DFT results

Calculations on InAs (indium(III) arsenide) [P42/mnm] with r2SCAN+rVV10 yield an energy above hull of 78 meV/atom, a cohesive energy of 3.14 eV/atom and a density of 5.31 g/cm³. In the lab, InAs (zinc blende, F-43m) shows a cohesive energy of 549 kJ/mol. In the lab, InAs (zincblende, F-43m) shows a density of 5.667 g/cm³. Calculations on Ge2MoSi2Ti [Amm2] (+1% uniaxial strain along [001]) with SOGGA yield a volume of 14.3 Å³ per atom. With DFT-r2SCAN, we obtain for a (100)-oriented HfMg2O4 surface [C2/m] a surface energy of 0.82 J/m². With DFT-r2SCAN, we obtain for Au2SnSr [P63/mmc] a mean Bader charge (Sr) of 1.47 e, a mean Bader charge (Au) of -0.88 e and a mean Bader charge (Sn) of 0.30 e. Calculations on Bi2GaHf3Zr3 [P-62m] with DFT-r2SCAN yield a nearest neighbours (Zr–Ga) of 2.71 Å, a nearest neighbours (Zr–Bi) of 2.98 Å and a nearest neighbours (Hf–Ga) of 2.99 Å. With r2SCAN+rVV10, we obtain for lead incorporated on the indium sublattice (site 1 of 5) in Ga3In5Se6Te2 [P1] (1 in 10) a calculated widest gap near the Fermi level of 0.247 eV and a calculated gap between filled and empty levels of 0.000 eV. Calculations on CsNaTiO3 [Cmcm] with DFT-PBEsol yield a calculated band gap of 3.46 eV. Calculations on the P-4m2 AlGaAs2(112) [zincblende (110)]/F-43m SiGe(110) heterojunction, lattice match 2 with r2SCAN+rVV10 with HSE06 band edges (remark: not checked against measurements) yield a valence offset (film less substrate) of -0.62 eV and a conduction offset (film less substrate) of 0.12 eV. With r2SCAN+rVV10, we obtain for Fm-3m Ag(100) deposited on Fm-3m Rb2PtCl6(111), lattice match 2 a shortest distance across of 2.62 Å and an interface dipole of -0.652 eV. Calculations on Cu3Li4MnO8 [R-3m] with r2SCAN+U yield a mean Bader basin volume (Li) of 2.9 Å³, a mean Bader basin volume (Cu) of 7.9 Å³, a mean Bader basin volume (Mn) of 6.5 Å³ and a mean Bader basin volume (O) of 12.0 Å³. Calculations on mercury incorporated on the zinc sublattice in CuGaY4Zn2 [R-3m] (1 in 8) with DFT-HSE06 yield a substitution energy of -0.40 eV. With DFT-r2SCAN, we obtain for Pd6Au2Bi [C2/m] a field gradient Vzz (Bi) of -21.9 ×10²¹ V/m², a field gradient's asymmetry (Bi) of 0.55, a quadrupole coupling size (Bi) of 224 MHz and a highest NQR line (Bi) of 36.4 MHz. Calculations on GaO6RhZn3 [R3m] (at 600 K) with DFT-r2SCAN yield a lattice thermal conductivity of 13 W/(m K), an isotopically pure lattice thermal conductivity of 14 W/(m K), a lattice thermal conductivity in 100 nm grains of 9.1 W/(m K), a lattice thermal diffusivity of 3.8 mm²/s, an isochoric heat capacity of 3.44 MJ/(m³ K) and a heat capacity weighted anharmonic linewidth percent of frequency of 2.3. With DFT (LDA), we obtain for CuAg5Sn2 [Pm] (remark: doubtful: it includes the strain energy of another functional's geometry) a formation energy of 0.04 eV per atom. With DFT-PBEsol, we obtain for a (103)-oriented surface of TaSi2 (tantalum disilicide) [I4/mmm] a work function of 4.41 eV. As measured, TaSi2 (P6222) has a work function of 4.71 eV (298 K). Calculations on Cu2ZrTeS2 [C2/m] with DFT-r2SCAN yield a mean electron effective mass of 0.69 electron masses.